Calculated properties

Calculations on BaAg2SiS3Se (space group P21) with DFT-HSE06 yield an energy relative to the Cm order of -0.054 meV/atom.